Computed values

SnGe7 (space group P-43m, No. 215), interstitial N (N_i) / r2SCAN / change in cell volume induced by one extra nitrogen atom 8.8 Å^3 / change in total cell magnetisation on addition of one nitrogen atom 0.89 μB